Simulation summary

WReO6 (space group P4/mmm, #123) by r2SCAN (remark: doubtful: it includes the strain energy of another functional's geometry) → formation energy from the elements -1.95 eV/atom